DFT results

compound	space group	case	method	remark	result
Nb2 S3 Se3 V1	P3m1	on the lattice of TaNb2S3Se3	DFT-LDA	-	net spin moment 0.10 μ_B/atom
hexagonal lanthanum sesquioxide	P-3m1	Pr-for-La substitution, in the growth that favours it most	r²SCAN with HSE06 band edges	further charges may be stable	energy of defect formation with the Fermi level at the gap centre -0.01 eV
Na1 Sb1 Se2	R-3m	-	PET-OMat-S+D3(BJ) (machine-learned potential)	-	volume per atom 25.0 Å^3/atom
B2 Cd2 Co11 Zr3	R-3m	elements: metals	DFT (r2SCAN)	-	formation energy of the most stable exchange antisite pair 0.44 eV
YScCTe	P63mc	(11-20) surface, 7.3 Å film	hybrid DFT (HSE06)	doubtful: this k-mesh is coarse for a metal	E_vac − E_VBM 5.15 eV
Cu1 F9 Tl3 Zn2	C2/m	-	r²SCAN+U	-	calculated band gap 1.99 eV
Mg1 Pt5 Ta4	P4/mmm	-	DFT (r2SCAN)	-	R(450 nm) 56 %; R(550 nm) 59 %; R(633 nm) 63 %; R(650 nm) 64 %
CoTaWO6	P42nm	-	DFT (r2SCAN)	-	mean atomic spin moment of cobalt including its induced spin density 2.87 μ_B; mean atomic spin moment of tungsten including its induced spin density 0.87 μ_B
beryllium selenide (BeSe)	P4_2/mnm	-	DFT (r2SCAN)	-	main component Vzz of the EFG tensor at Be -0.07 ×10²¹ V/m²; asymmetry parameter of the electric field gradient at Be 0.76; modulus of the beryllium nuclear quadrupole coupling e²Qq/h 0.089 MHz; highest zero-field quadrupole resonance frequency of the Be nuclei 0.049 MHz; main component Vzz of the EFG tensor at Se -4.23 ×10²¹ V/m²; asymmetry parameter of the electric field gradient at Se 0.65
La3 O24 Y13	P1	-	hybrid DFT (HSE06)	-	high-frequency relative permittivity 3.60; optical refractive index 1.90; birefringence 0.001; R (below Eg) 0.096; electronic dipole polarizability 68.9 Å³ per formula unit
Cu2Ag3	Immm	on the lattice of Au2Ag3	DFT (r2SCAN)	-	frequency of the lowest Γ-point optical mode (negative values denote imaginary frequencies) 33.39 cm⁻¹
Mg1 Zn1 Zr1	I4mm	-	DFT (r2SCAN)	-	small-sphere absorption in water over the 400–700 nm range 14 μm²/μm³; small-sphere absorption in water over the 700–1350 nm range 5.1 μm²/μm³